DFT results

## Mg3S2Se in No. 164
time-dependent r2SCAN results
main peak of electron energy loss by TDDFT: 17.8 eV

## B4Co19Si8 in No. 5
time-dependent r2SCAN results
main peak of electron energy loss by TDDFT: 24.0 eV